First-principles data

Compound & Symmetry & Case & Theory & Remark & Result \\
\hline
triclinic RuP$_{3}$O$_{9}$ & P$\bar{1}$ & neutral vacancy on the oxygen sublattice, site 2i at 0.33 0.88 0.07, O-rich & r2SCAN & - & unrelaxed defect formation energy 4.57 eV; change in total magnetization 0.0 μB \\
Rb2(H3PO4)(SeO4) & Pc & - & r2SCAN & - & optical dielectric constant 2.30; lattice contribution to the static dielectric constant 3.43; optical index n 1.52; birefringence 0.048; electronic zero-frequency reflectivity R(0) 0.042; electronic polarizability 15.9 Å³ per formula unit \\
Ru3Pt2Ni & P4/mmm & +1.5% biaxial strain in the (100) plane & PBEsol & - & DOS near E$_{F}$ (about ±0.2 eV) 1.361 states/eV per atom; strain energy E$_{s}$ 9.868 meV atom⁻¹; mean in-plane stress σ$_{∥}$ (positive = tensile) 7.578 GPa \\
monoclinic cesium cerium titanium sulfide (Cs$_{2}$Ce$_{2}$TiS$_{6}$) & C2/m & - & r2SCAN+rVV10 & - & shortest Ti–S bond length 2.49 angstrom; shortest Ce–S bond length 2.82 angstrom; shortest Cs–S bond length 3.44 angstrom \\
cubic titanium manganese cobalt silicide (TiMnCoSi) & F$\bar{4}$3m & at 300 K & r2SCAN & - & phonon frequency below which 50% of the heat is carried for a grain size of 100 nm 207 cm⁻¹; phonon frequency below which 90% of the heat is carried for a grain size of 100 nm 309 cm⁻¹ \\
hexagonal gallium antimonide (Ga$_{2}$Sb) & P6$_{3}$/mmc & -1.2% uniaxial strain along [0001] & MVS & doubtful & DOS near E$_{F}$ (about ±0.2 eV) 0.329 states/eV per atom \\
monoclinic TaNbAsP & Cc & neutral vacancy on the niobium sublattice (site 1 of 2), 32-atom cell, from the pure elements & PET-OMat-S (machine-learned potential) & - & formation energy E$_{f}$ 3.19 eV \\
orthorhombic scandium cobalt boride (ScCo$_{2}$B$_{4}$) & Immm & - & r2SCAN & - & L* value 77; CIELAB a* (+ red, − green) -3; CIE 1976 b* coordinate 3; C*$_{ab}$ 4 \\